Calculated properties

Within r²SCAN+rVV10, MnBe2Sb [P3m1] is found to have a net magnetic moment per formula unit of 0.01 μB.

Within r²SCAN, rhombohedral W3Tc7CoSi5 [R3m] is found to have a magnetic moment of 0.44 μB per formula unit.